{"compound": "Ga2Sr2S5", "space_group": "Pbca, No. 61", "method": "a photodiode's simulation (drift-diffusion, with HSE06's gap and AMSET on r²SCAN's bands)", "bandwidth-efficiency product [GHz]": 0.00, "quantum efficiency at 355 nm [%]": 0.00}